In experiments on TiN (B1, Fm-3m), the Sommerfeld coefficient is 3.3 mJ/(mol K²) (low-temperature specific heat). We ran PBEsol+DMFT on titanium(III) nitride (TiN) (space group R3m) and found that its linear specific heat coefficient γ is 1.194 mJ/(mol K²).

When YNiGeSi (space group Cmcm) is calculated with PBEsol+DMFT, the linear specific heat coefficient γ is 3.652 mJ/(mol K²).

When NiSbTe (space group P3m1) is calculated with PBEsol+DMFT, the linear specific heat coefficient γ is 3.216 mJ/(mol K²).

We ran PBEsol+DMFT on Zr2CoZn (space group P4/mmm) (remark: not the ground state; doubtful: differences from other cells or methods may come from unequal k-meshes, smearings or other settings) and found that its linear specific heat coefficient γ is 9.400 mJ/(mol K²).

We ran PBEsol+DMFT on a film with its surfaces parallel to the (001) planes of CoRh2Te4 (about 12 Å thick (on the ordered crystal's own axes), with S for the outermost Te) and found that its linear specific heat coefficient γ is 12.649 mJ/(mol K²).

We ran PBEsol+DMFT on TaNb2TiCo8 (space group P3m1) and found that its linear specific heat coefficient γ is 84.88 mJ/(mol K²).

We ran PBEsol+DMFT on A15 Ti3Pt and found that its linear specific heat coefficient γ is 16.116 mJ/(mol K²).

We ran PBEsol+DMFT on Ta2Ag9Ni (space group P4/mmm) and found that its linear specific heat coefficient γ is 51.00 mJ/(mol K²).

We ran PBEsol+DMFT on RhSn2 (space group I4/mcm) (+2% biaxial strain in the (001) plane) and found that its linear specific heat coefficient γ is 2.784 mJ/(mol K²).

We ran PBEsol+DMFT on TiCoP (space group Pnma) and found that its linear specific heat coefficient γ is 1.419 mJ/(mol K²).

When a (11-20) film of Ta3TiC4 (about 8 Å thick ({110} on the underlying cubic axes), with W for the outermost Ta) is calculated with PBEsol+DMFT, the linear specific heat coefficient γ is 9.424 mJ/(mol K²).

Experimentally, unstrained Mn (phase not stated) has a Sommerfeld coefficient of 13.8 mJ/(mol K²) (2 to 4 K). We ran PBEsol+DMFT on elemental manganese (Mn) (space group R-3m) (-1% biaxial strain in the (0001) plane) and found that its linear specific heat coefficient γ is 5.139 mJ/(mol K²).